Calculated properties

SrZn2O3 (space group Immm) by DFT-r2SCAN => electron Frohlich coupling 1.68, electron polaron binding 97 meV, electron polaron mass 0.42 m_e, hole Frohlich coupling 3.90, hole polaron binding 232 meV, mean longitudinal polar phonon 56 meV
Ba$_3$Y$_2$Cu$_2$PtO$_{10}$ (space group C2/m, #12) by DFT-r2SCAN => shear modulus 55.3 GPa, Young's modulus 143 GPa, Poisson ratio 0.30, density 6.88 g/cm³, hydrostatic bulk modulus 114 GPa, universal anisotropy index 0.39
Gd$_2$Co$_2$Br (space group P$\bar{6}$m2, #187) by DFT-r2SCAN => permittivity at 633 nm (ε1) 8.6, permittivity at 633 nm (ε2) 13
AcZnAsO (space group P4/nmm, #129) by DFT-r2SCAN => mean Bader charge (Ac) 2.15 e, mean Bader charge (Zn) 0.53 e, mean Bader charge (As) -1.24 e, mean Bader charge (O) -1.44 e
pyrochlore dysprosium stannate by DFT-HSE06 => lattice thermal conductivity in its best direction at 300 K by the Boltzmann equation in HSE06 2.33 W/(m K)
SnSiS3 (space group P21/c) by r2SCAN+rVV10 and r2SCAN => strongest infrared line 439 cm-1, strongest infrared line's intensity 508 km/mol, total infrared intensity 2465 km/mol, highest polar longitudinal frequency 614 cm-1
Ac$_4$P$_3$Se (space group Cmmm, #65) by DFT-r2SCAN => net magnetic moment 0.00 μB/atom
NbMnSi (space group P$\bar{6}$2m, #189), (0001) surface plane, terminated by Nb$_3$Si over Mn$_3$Si$_2$ and, on the other side, terminated by Mn$_3$Si$_2$ over Nb$_3$Si by DFT-r2SCAN => mean surface energy 2.59 J/m², mean tensile surface stress averaged over directions 1.7 N/m
MgZnGa (space group C2/m) by DFT-r2SCAN => reflectance (450 nm) 77 %, reflectance (550 nm) 73 %, reflectance (633 nm) 70 %, reflectance (650 nm) 69 %
Y$_2$Mn$_{17}$C$_2$ (space group P1, #1) by DFT-r2SCAN => states at the Fermi level per eV per atom of its element (Y 4d) 0.67, states at the Fermi level per eV per atom of its element (Mn 3d) 0.60, states at the Fermi level per eV per atom of its element (C 2p) 0.15
Hf$_2$TiTa$_5$Au$_2$ (space group Pmma, #51) by DFT-r2SCAN => bulk modulus 168 GPa
Mn$_3$Fe$_2$N$_3$ (space group I4/mmm, #139) by DFT-r2SCAN => largest atomic moment 3.32 μB, magnetisation 0.00 T, size of the spin polarisation at Fermi level 0.00 %, lead of parallel spins over the best other order -133 meV per magnetic atom